Simulation summary

[rVV10] TiCl3 in C2/c, two-dimensional (2D) nanosheet, 1L: cleavage energy Ecl = 0.28 J/m^2
[MACE-MPA-0+D3(BJ) (machine-learned potential)] ZrTiS4 in P2/m, sheet, 1 layer: cleavage energy Ecl = 0.43 J/m^2
[r2SCAN+D3(BJ)] ordered MoS0.5Se1.5 in Pmc2_1, two-dimensional (2D) nanosheet, 2-layer stack: cleavage energy Ecl = 0.48 J/m^2
[rVV10] ScBr3 in R-3, two-dimensional (2D) nanosheet, 4-layer stack: cleavage energy Ecl = 0.26 J/m^2
[SevenNet-0+D3(BJ) (machine-learned potential)] ZrS2Br2 in C2/m, two-dimensional (2D) nanosheet, 1L: cleavage energy Ecl = 0.26 J/m^2
[r2SCAN+D3(BJ)] Ca2CdI6 in P-31m, two-dimensional (2D) nanosheet, 4-layer stack: cleavage energy Ecl = 0.18 J/m^2
[HSE06+D3] TiBr2 in C2/m, two-dimensional (2D) nanosheet, 1L: cleavage energy Ecl = 0.22 J/m^2
[r2SCAN+D3(BJ)-ATM] Pd2GeO6 in C2/m, two-dimensional (2D) nanosheet, 1L: cleavage energy Ecl = 0.29 J/m^2
[MACE-MPA-0+D3(BJ) (machine-learned potential)] ordered ReS1.5Se0.5 in P-1, two-dimensional (2D) nanosheet, 2-layer stack: cleavage energy Ecl = 0.52 J/m^2
[rVV10] PtTe2 in C2/m, two-dimensional (2D) nanosheet, 1L: cleavage energy Ecl = 0.46 J/m^2
[SevenNet-0+D3(BJ) (machine-learned potential)] CuF3 in C2/m, two-dimensional (2D) nanosheet, 2-layer stack: cleavage energy Ecl = 0.10 J/m^2
[rVV10] α-RuI3 in R-3, two-dimensional (2D) nanosheet, 1L: cleavage energy Ecl = 0.38 J/m^2
[rVV10] ordered Hf0.5Zr0.5STe in P2/m, two-dimensional (2D) nanosheet, 3-layer stack: cleavage energy Ecl = 0.42 J/m^2
[rVV10] InGaSSe in P3m1, sheet, 2 layers: cleavage energy Ecl = 0.34 J/m^2
[HSE06+D3] Hf3S2Se3Te in Cm, sheet, 1 layer: cleavage energy Ecl = 0.23 J/m^2
[r2SCAN+D3(BJ)] Mo2VSe5Te in Cm, two-dimensional (2D) nanosheet, 1L: cleavage energy Ecl = 0.44 J/m^2
[rVV10] SnI2O6F2 in P21, sheet, 2 layers: cleavage energy Ecl = 0.50 J/m^2
[HSE06+D3] HfZr2S3Se3 in R3, two-dimensional (2D) nanosheet, 1L: cleavage energy Ecl = 0.24 J/m^2
[PET-OMat-S+D3(BJ) (machine-learned potential)] CrSiTe3 in R-3, two-dimensional (2D) nanosheet, 2-layer stack: cleavage energy Ecl = 0.45 J/m^2
[MACE-MPA-0+D3(BJ) (machine-learned potential)] orthorhombic SiP2 in Pnma, two-dimensional (2D) nanosheet, 3-layer stack: cleavage energy Ecl = 0.58 J/m^2
[MACE-MPA-0+D3(BJ) (machine-learned potential)] ZrSn3S7Se in Pm, two-dimensional (2D) nanosheet, 1L: cleavage energy Ecl = 0.39 J/m^2
[rVV10] TaTe2 in P-6m2, two-dimensional (2D) nanosheet, 4-layer stack (remark: doubtful): cleavage energy Ecl = 0.50 J/m^2
[r2SCAN+D3(BJ)] TaSe2 in R-3m, two-dimensional (2D) nanosheet, 4-layer stack: cleavage energy Ecl = 0.48 J/m^2
[rev-vdW-DF2] MoTe2 in P21/m, sheet, 2 layers: cleavage energy Ecl = 0.36 J/m^2